First-principles data

compound  space group  system  functional  work function [eV]
InCrO2  R-3m  (11-20) surface, 9.0 Å film  DFT-PBEsol  4.06